DFT results

At the r²SCAN level, Ta<sub>3</sub>PdAu (space group I4mm) shows a states at Fermi level with spin-orbit coupling of 0.56 per eV per atom.
At the r²SCAN level, Fr<sub>3</sub>ZnF<sub>6</sub> (space group Fm-3m) shows a states at Fermi level with spin-orbit coupling of 0.34 per eV per atom.
According to r²SCAN, Ti<sub>5</sub>ZnSb<sub>3</sub> (space group P6<sub>3</sub>/mcm) has a states at Fermi level with spin-orbit coupling of 0.46 per eV per atom.
According to r²SCAN, Sr<sub>2</sub>Au<sub>6</sub>InAl (space group C2/m) has a states at Fermi level with spin-orbit coupling of 0.40 per eV per atom.
At the r²SCAN level, Sc<sub>2</sub>PtCu<sub>2</sub> (space group Immm) shows a states at Fermi level with spin-orbit coupling of 0.51 per eV per atom and a cohesive energy with spin-orbit coupling of 4.79 eV/atom.
According to r²SCAN, Sc6CrTe2 (space group P-62m) has a states at Fermi level with spin-orbit coupling of 0.64 per eV per atom.
At the r²SCAN level, CoRhIrPt (space group P4mm) shows a states at Fermi level with spin-orbit coupling of 1.05 per eV per atom and a cohesive energy with spin-orbit coupling of 5.39 eV/atom.
According to r²SCAN, Rh<sub>5</sub>Sn<sub>7</sub> (space group I4mm) has a states at Fermi level with spin-orbit coupling of 0.36 per eV per atom.
At the r²SCAN+rVV10 level, GaSbS (space group Cmc2<sub>1</sub>) shows a states at Fermi level with spin-orbit coupling of 0.14 per eV per atom.
At the r²SCAN+rVV10 level, Y<sub>8</sub>Sn<sub>3</sub>AsTe<sub>4</sub> (space group R-3m) shows a states at Fermi level with spin-orbit coupling of 0.21 per eV per atom.
According to r²SCAN, Cr2RhPt (space group Pmm2) has a states at Fermi level with spin-orbit coupling of 0.73 per eV per atom and a cohesive energy with spin-orbit coupling of 4.62 eV/atom.
According to r²SCAN, Pu<sub>3</sub>Ga<sub>4</sub>Al<sub>7</sub> (space group C2/m) has a states at Fermi level with spin-orbit coupling of 0.71 per eV per atom.
At the r²SCAN+U level, BiNiO<sub>3</sub> (space group R3) shows a states at Fermi level with spin-orbit coupling of 0.16 per eV per atom.
At the r²SCAN level, Mg<sub>2</sub>HfFeRh<sub>4</sub> (space group P4/mmm) shows a states at Fermi level with spin-orbit coupling of 0.19 per eV per atom and a cohesive energy with spin-orbit coupling of 5.04 eV/atom.
According to r²SCAN, Sr<sub>2</sub>Pt<sub>2</sub>GaAl (space group Ibam) has a states at Fermi level with spin-orbit coupling of 0.57 per eV per atom.
At the r²SCAN level, Ti6FeTe2 (space group P-62m) shows a states at Fermi level with spin-orbit coupling of 0.74 per eV per atom.
At the r²SCAN level, Nb<sub>5</sub>Sb<sub>4</sub> (space group I4/m) shows a states at Fermi level with spin-orbit coupling of 0.45 per eV per atom.
According to r²SCAN, Sc<sub>2</sub>Rh<sub>5</sub>SnB<sub>2</sub> (space group P4/mbm) has a states at Fermi level with spin-orbit coupling of 0.20 per eV per atom.
According to r²SCAN, Ta<sub>3</sub>Ru<sub>5</sub> (space group Cmmm) has a states at Fermi level with spin-orbit coupling of 0.58 per eV per atom and a cohesive energy with spin-orbit coupling of 7.00 eV/atom.
According to r²SCAN+rVV10, VAt<sub>3</sub> (space group P6<sub>3</sub>/mcm) has a states at Fermi level with spin-orbit coupling of 0.45 per eV per atom.
According to r²SCAN, A15 Nb3Os (space group Pm-3n) has a states at Fermi level with spin-orbit coupling of 0.67 per eV per atom and a cohesive energy with spin-orbit coupling of 7.03 eV/atom.
According to r²SCAN, Ba<sub>2</sub>Pt<sub>2</sub>Sn (space group Immm) has a states at Fermi level with spin-orbit coupling of 0.53 per eV per atom.
At the r²SCAN level, CaNi<sub>2</sub>Pt<sub>3</sub> (space group P6/mmm) shows a states at Fermi level with spin-orbit coupling of 0.57 per eV per atom and a cohesive energy with spin-orbit coupling of 4.94 eV/atom.
At the r²SCAN level, Sc3NbSn2C2 (space group P3m1) shows a states at Fermi level with spin-orbit coupling of 0.58 per eV per atom.
According to r²SCAN, Y4MnSn8 (space group Pmm2) has a states at Fermi level with spin-orbit coupling of 0.36 per eV per atom.
According to r²SCAN, Sc<sub>2</sub>Hf<sub>2</sub>Zr (space group Cmcm) has a states at Fermi level with spin-orbit coupling of 1.36 per eV per atom and a cohesive energy with spin-orbit coupling of 5.06 eV/atom.
According to r²SCAN+rVV10, RbEuHgSe3 (space group Cmcm) has a states at Fermi level with spin-orbit coupling of 0.51 per eV per atom.
At the r²SCAN level, Y2AuN (space group Cmcm) shows a states at Fermi level with spin-orbit coupling of 0.47 per eV per atom.
At the r²SCAN level, Y<sub>6</sub>Pt<sub>2</sub>S (space group P2<sub>1</sub>/c) shows a states at Fermi level with spin-orbit coupling of 0.81 per eV per atom and a cohesive energy with spin-orbit coupling of 5.33 eV/atom.
According to r²SCAN, Ca<sub>3</sub>Pt<sub>7</sub>Al<sub>2</sub> (space group R-3m) has a states at Fermi level with spin-orbit coupling of 0.40 per eV per atom and a cohesive energy with spin-orbit coupling of 5.16 eV/atom.
According to r²SCAN, Ca<sub>2</sub>Ni<sub>2</sub>Sn (space group Cmmm) has a states at Fermi level with spin-orbit coupling of 0.58 per eV per atom.
At the r²SCAN level, SrIrAl5 (space group P4/mmm) shows a states at Fermi level with spin-orbit coupling of 0.28 per eV per atom.